Computed values

Crystal & Space group & System & Functional & Result \\
\hline
Ir$_2$Zn & C2/m & - & r²SCAN & volume 14 Å³/atom \\
AgCuZnSiTeS$_3$ & P1 & neutral vacant Cu site, Cu-rich limit & r²SCAN & formation energy 0.5 eV \\